Calculations on SnPbSi₂ (space group P3m1) with DFT (LDA) yield a unit cell volume of 109.2 Å³ and a number of atoms in the cell of 4.